TaWO2F4 [#87] was studied in r2SCAN+U, where its unit cell volume equals 252.8 Å³ and its number of formula units Z equals 2. Within PBEsol, rutile-type NiF2 is found to have a unit cell volume (Z = 2) of 65.44 Å³.